Ta<sub>3</sub>WC<sub>4</sub> in Pm-3m by HSE06 -> volume of the conventional unit cell 86.35 Å³, number of formula units Z 1
CoAg<sub>2</sub>CuSn<sub>2</sub> in Immm by SevenNet-l3i5 (machine-learned potential) (remark: not the ground state) -> volume of the conventional unit cell 220.7 Å³, number of atoms in the cell 12
Sc<sub>3</sub>NiZn in Cmcm by r2SCAN -> volume of the conventional unit cell 372.0 Å³, number of formula units Z 4, volume per atom 18.60 Å³
NiSn in P63/mmc by rSCAN -> volume of the conventional unit cell 67.75 Å³, number of atoms in the cell 4